Computed values

Task: estimate the PBEsol result for ZrMoIr6 in P4/mmm.
Answer: average DOS within approximately ±0.2 eV of the Fermi level 0.419 states/eV per atom, G_VRH 211.0 GPa, modulus of elasticity (Hill average) 521.9 GPa, c11 621.7 GPa, c12 133.2 GPa and c13 226.6 GPa

Q: What does r2SCAN give for TcTe2O6 in P4bm?
A: The formation energy is -1.21 eV per atom.

Q: What does r2SCAN give for Cs2RbCa2F7 in I4/mmm?
A: The m*_DOS (electrons) is 0.51 m_0, the effective density of states in the conduction band at 300 K is 9.1e+18 cm⁻³, the CB1–CB2 separation is 0.43 eV, the valence-band hole effective mass is 4.2 m_0, the hole density-of-states effective mass is 11 m_0 and the effective valence band density of states (300 K) is 9.1e+20 cm⁻³.

Q: What does r2SCAN give for SrCa4Au2 in P21/m?
A: The Vzz at the Sr nucleus is 2.71 ×10²¹ V/m², the electric field gradient asymmetry η at the strontium nucleus is 0.64, the Sr quadrupolar coupling constant CQ (absolute value) is 20.0 MHz and the highest Sr NQR frequency is 3.22 MHz.

Task: estimate the r2SCAN result for Hf3Fe8Ga in R3m.
Answer: atomic volume 14.0 Å^3/atom

Q: What does r2SCAN give for Sc2CrFeSi2C in Cm?
A: The total magnetic moment per atom is 0.00 μB/atom.

Task: estimate the r2SCAN result for Ti2Pt3AuAl14 in P4mm.
Answer: total magnetic moment per atom 0.00 μB/atom

Task: estimate the r2SCAN result for α-quartz GeO2 in P3_121.
Answer: O quadrupolar coupling constant CQ (absolute value) 7.66 MHz and highest O NQR frequency 2.17 MHz

Q: What does r2SCAN+U give for CuHF3 in P2_1/c?
A: The computed electronic band gap is 3.24 eV.

Task: estimate the r2SCAN result for the (110) surface of titanite-type CaGe2O5 in C2/c (ending in O over CaGeO).
Answer: computed surface bandgap Eg 2.77 eV

Task: estimate the r2SCAN result for LiO2 in Pbca.
Answer: minimum O–O interatomic distance 1.33 Å and Li–O nearest-neighbor distance 1.98 Å

Task: estimate the r2SCAN result for LaNiB in P6_3/mmc.
Answer: theoretical density 6.97 g/cm3, energy above the lowest-energy combination of other phases 206 meV atom⁻¹, cohesive energy 5.15 eV per atom and electronic DOS g(EF) 0.73 per eV per atom

Q: What does PBEsol give for Li10Zn4O9 in P42/nmc?
A: The atomic volume is 9.4 Å^3/atom.

Task: estimate the r2SCAN result for Y11Ta5O28 in Pm.
Answer: ∂Eg/∂p -5.3 meV/GPa, computed volume deformation potential of the band gap aV 0.92 eV, computed derivative of the smallest direct gap with respect to ln V 0.16 eV and hydrostatic bulk modulus 174 GPa

Q: What does r2SCAN give for PtSnS in Pca21?
A: The root mean square displacement (RMSD) of S along the crystallographic a axis at 298 K is 0.070 Å, the b-axis RMS displacement of S at 298 K is 0.069 Å and the rms vibrational amplitude of sulfur in the c direction at 298 K is 0.071 Å.

Task: estimate the PBEsol result for CoCu3Al4 in P4/mmm.
Answer: bulk modulus B0 143 GPa

Q: What does r2SCAN give for Ba2Pt3AgZn4 in P-4m2?
A: The ρλ along the worst axis is 34.4 ×10⁻¹⁶ Ω m².

Q: What does r2SCAN+U give for SnV2WO8 in Cmmm?
A: The largest local spin moment inside an integration sphere is 1.51 μ_B.

Q: What does r2SCAN give for TiNi3 in P6_3/mmc (remark: metallic, and in good metals electrons carry most of the heat)?
A: The Pugh ratio (K/G) is 2.27, the vl is 6.45 km s⁻¹, the shear sound velocity is 3.40 km s⁻¹, the Debye velocity is 3.80 km s⁻¹, the Debye temperature is 503 K and the minimum lattice contribution to the thermal conductivity is 1.5 W/mK.

Task: estimate the HSE06+D3 result for CuBTe2 in Pna2_1.
Answer: computed electronic band gap 1.74 eV

Q: What does r2SCAN, against HSE06's band edges give for H in an interstitial position (H(i)) in beta-SiB3?
A: The EC − ED is 0.51 eV, the deepest defect energy level (above the VBM or below the CBM, whichever is closer) is 0.51 eV, the acceptor ionization energy is 1.67 eV and the formation energy of interstitial H⁺ with the Fermi level at the valence band maximum is 0.32 eV.

Q: What does r2SCAN give for Rh6Zn5Sn in Cmmm?
A: The Vzz at the Sn nucleus is -0.62 ×10²¹ V/m² and the electric field gradient asymmetry η at the tin nucleus is 0.59.

Q: What does PBEsol give for the (110) surface plane of Zr5RuFe4 in P4/mmm (4.5 Å thick layer)?
A: The computed electronic band gap is 0.00 eV.

Q: What does r2SCAN give for CsCl-type RuAl?
A: The second-order elastic constant C11 is 347 GPa, the second-order elastic constant C12 is 160 GPa and the second-order elastic constant C44 is 134 GPa.

Task: estimate the r2SCAN result for Hg2Zn4SeTe5 in P3m1.
Answer: theoretical density 6.414 g/cm3, nearest-neighbor distance averaged over all atoms 2.646 Å, unit-cell edge length a 4.372 Å, unit-cell parameter c 21.57 Å and average Hg-site bond length (4 nearest neighbors) 2.790 Å

Task: estimate the r2SCAN+SOC result for n-type carriers in Rb2PtI6 in Fm-3m (remark: The undoped crystal's own electrons and holes change the coefficient by 10 μV/K or more up to 10¹⁹ per cm³ at 600 K and up to 10¹⁹ at 900 K, and the second set's often at heavier doping and lower temperature too. Those values hang on the gap, and on giving electrons and holes the same relaxation time. r2SCAN usually makes a gap too narrow. HSE06 gives these bands a gap of 0.91 eV).
Answer: max. power factor/τ (T = 300 K) 7.1 ×10¹⁰ W/(m K² s), max. power factor/τ (T = 600 K) 19 ×10¹⁰ W/(m K² s) and max. power factor/τ (T = 900 K) 29 ×10¹⁰ W/(m K² s)

Q: What does r2SCAN give for SrMgSbF in P4/nmm?
A: The heat capacity per unit mass at constant volume and 298 K is 0.371 J/(g K).

Q: What does r2SCAN give for LaAl4 in Imma?
A: The σ_abs/V for a small spherical nanoparticle in water at λ = 400–700 nm is 9.6 μm²/μm³ and the σ_abs/V for a small spherical nanoparticle in water at λ = 700–1350 nm is 3.0 μm²/μm³.

Q: What does HSE06 give for As on Si's site next to a vacancy of Si in zinc-blende SiGe in F-43m (an ordered alloy) (remark: As_Si–v_Si(-1) can rearrange into a lower defect; As_Si–v_Si(-2) can rearrange into a lower defect)?
A: The E(-/2-) - E_VBM is 0.75 eV and the E_CBM - E(-/2-) is 0.35 eV.

Q: What does PBEsol give for RbCu4Se3 in P4/mmm?
A: The formation energy is -0.35 eV per atom.

Q: What does r2SCAN give for Mg3Au in P6_3/mmc?
A: The electronic density of states at the Fermi level N(EF) is 0.27 per eV per atom.

Task: estimate the HSE06 result for C14H26CdN2O12 in P-1.
Answer: computed electronic band gap 4.18 eV